r²SCAN run on rhombohedral Ni₂Pt₃ (space group R3̄m) finished: elastic constant C11 = 397 GPa, elastic constant C12 = 172 GPa, elastic constant C13 = 143 GPa, elastic constant C33 = 370 GPa, elastic constant C44 = 75.8 GPa, elastic constant C14 = -24.4 GPa
r²SCAN run on triclinic Tl₂U₃O₈(IO₃)₄ (space group P1̄) finished: elastic constant C24 = -1.7 GPa, elastic constant C25 = 7.2 GPa, elastic constant C26 = -6.7 GPa, elastic constant C34 = -3.6 GPa, elastic constant C35 = -1.0 GPa, elastic constant C36 = 0.5 GPa
r²SCAN run on monoclinic Y₂CO (space group C2/c) finished: elastic constant C44 = 107 GPa, elastic constant C55 = 104 GPa, elastic constant C66 = 108 GPa, elastic constant C15 = 5.2 GPa, elastic constant C25 = -0.9 GPa, elastic constant C35 = 2.6 GPa
r2SCAN+rVV10 run on Sr3Bi2O (space group Cmcm) finished: elastic constant C44 = 20.7 GPa, elastic constant C55 = 15.5 GPa, elastic constant C66 = 27.7 GPa
r2SCAN+U run on monoclinic MgMnV₂O₆ (space group Cm) finished: elastic constant C44 = 79.5 GPa, elastic constant C55 = 36.5 GPa, elastic constant C66 = 34.2 GPa, elastic constant C15 = -17.6 GPa, elastic constant C25 = -6.9 GPa, elastic constant C35 = -28.2 GPa
r²SCAN run on tetragonal Y₂FeIr₄Ge₃ (space group P4̄m2) finished: elastic constant C11 = 231 GPa, elastic constant C12 = 145 GPa, elastic constant C13 = 144 GPa, elastic constant C33 = 246 GPa, elastic constant C44 = 55.4 GPa, elastic constant C66 = 75.3 GPa
r²SCAN run on ErPt2Si2 (space group P4/nmm) finished: elastic constant C11 = 235 GPa, elastic constant C12 = 104 GPa, elastic constant C13 = 158 GPa, elastic constant C33 = 244 GPa, elastic constant C44 = 63.3 GPa, elastic constant C66 = 1.7 GPa
r²SCAN run on monoclinic TaNbNiP (space group P2₁/m) finished: elastic constant C44 = 159 GPa, elastic constant C55 = 122 GPa, elastic constant C66 = 131 GPa, elastic constant C15 = -7.6 GPa, elastic constant C25 = -6.4 GPa, elastic constant C35 = 29.1 GPa
r²SCAN run on In6Ga2Sn (space group C2/m) (remark: elastically unstable) finished: elastic constant C44 = 1.8 GPa, elastic constant C55 = 6.9 GPa, elastic constant C66 = -0.5 GPa, elastic constant C15 = -0.5 GPa, elastic constant C25 = 5.8 GPa, elastic constant C35 = 1.7 GPa
r²SCAN run on trigonal YScCu₂Si₂ (space group P3̄m1) finished: elastic constant C11 = 237 GPa, elastic constant C12 = 65.6 GPa, elastic constant C13 = 72.2 GPa, elastic constant C33 = 111 GPa, elastic constant C44 = 70.5 GPa, elastic constant C14 = 8.9 GPa
r²SCAN run on Cu2IrO5 (space group C2/c) finished: elastic constant C46 = 14.1 GPa
r2SCAN+rVV10 run on triclinic C₆H₁₀INO₂ (space group P1̄) finished: elastic constant C45 = 1.8 GPa, elastic constant C46 = 0.5 GPa, elastic constant C56 = 2.6 GPa
r²SCAN run on orthorhombic V₆CrRu (space group Cmmm) finished: elastic constant C44 = 98.6 GPa, elastic constant C55 = 32.5 GPa, elastic constant C66 = 18.7 GPa
r2SCAN+U run on tetragonal BaNd₂Mn₂O₇ (space group I4/mmm) finished: elastic constant C11 = 258 GPa, elastic constant C12 = 90.7 GPa, elastic constant C13 = 122 GPa, elastic constant C33 = 241 GPa, elastic constant C44 = 85.8 GPa, elastic constant C66 = 84.6 GPa
r2SCAN+U run on monoclinic SrV(AsO₄)₂ (space group C2/m) finished: elastic constant C44 = 57.0 GPa, elastic constant C55 = 44.4 GPa, elastic constant C66 = 46.7 GPa, elastic constant C15 = -20.6 GPa, elastic constant C25 = -16.0 GPa, elastic constant C35 = -10.5 GPa
r²SCAN run on orthorhombic BaZnOSe (space group Cmcm) finished: elastic constant C11 = 121 GPa, elastic constant C12 = 49.6 GPa, elastic constant C13 = 16.9 GPa, elastic constant C22 = 84.5 GPa, elastic constant C23 = 27.7 GPa, elastic constant C33 = 138 GPa